Simulation summary

Compound & Space group & Method & abs(C$_Q$) for Zn [MHz] & Maximum zinc nuclear quadrupole resonance (NQR) frequency [MHz] & EFG tensor eigenvalue V$_{zz}$ for Ti [×10²¹ V/m²] & Electric field gradient asymmetry η at the titanium nucleus & abs(C$_Q$) for Ti [MHz] & Maximum titanium nuclear quadrupole resonance (NQR) frequency [MHz] \\
\hline
TiZnBaF$_7$ & No. 14 & r2SCAN+U & 8.93 & 2.61 & 6.24 & 0.03 & 37.3 & 7.99 \\